DFT results

Within PET-OMAD-S (machine-learned potential), AgIn (C2/m) (remark: doubtful: it relaxed to a cell whose proportions differ from the given one's by over 8%) is found to have a volume of the unit cell of 79.50 Å³ and a number of formula units Z of 2. Ga4P2AsSb (#25) was studied in DFT (PBEsol), where its volume of the unit cell equals 181.1 Å³ and its number of atoms in the cell equals 8. Within HSE06 hybrid DFT, SrMoAsO6 (#149) is found to have a volume of the unit cell (9 atoms) of 120.2 Å³. Within HSE06 hybrid DFT, Mg2HgZn2Te5 (#160) is found to have a volume of the unit cell (hexagonal axes) of 964.6 Å³ and a number of formula units Z of 3. Within r2SCAN+rVV10, K6Au2PbO2 (#227) is found to have a volume of the unit cell of 2402 Å³, a number of atoms in the cell of 88 and a volume per atom of 27.30 Å³. Within DFT (PBE), LiCu5 (#191) is found to have a volume of the unit cell (6 atoms) of 84.99 Å³ and a volume per atom of 14.16 Å³. Within PET-OMat-S (machine-learned potential), PuRuB4 (#65) (remark: not the ground state) is found to have a volume of the unit cell (24 atoms) of 244.7 Å³. RbSnSb (P63mc) was studied in HSE06 hybrid DFT, where its volume of the unit cell equals 234.4 Å³ and its number of formula units Z equals 2. CsOs2S6 (#227) was studied in DFT (PBE), where its volume of the unit cell equals 1800 Å³ and its number of atoms in the cell equals 72. Within r2SCAN meta-GGA, Ti2MnIr2CuGa2 (#115) is found to have a volume of the unit cell of 108.9 Å³ and a number of atoms in the cell of 8. ZnCd (#12) was studied in DFT (PBEsol), where its volume of the unit cell equals 144.1 Å³ and its number of formula units Z equals 4. Nb5Cd2 (#139) was studied in PET-OMat-S (machine-learned potential), where its volume of the unit cell (14 atoms) equals 272.2 Å³. Ti3Se2Te4 (#164) was studied in rVV10, where its volume of the unit cell (9 atoms) equals 233.8 Å³. hexagonal FeTe (#194) was studied in PET-OMat-S (machine-learned potential), where its volume of the unit cell equals 76.31 Å³ and its number of formula units Z equals 2. GaBAs2 (#160) was studied in PET-OMAD-S (machine-learned potential), where its volume of the unit cell (hexagonal axes, 12 atoms) equals 215.5 Å³. Within PET-OMAD-S (machine-learned potential), CsLiZnO2 (I-4m2) is found to have a volume of the unit cell of 148.1 Å³ and a number of atoms in the cell of 10.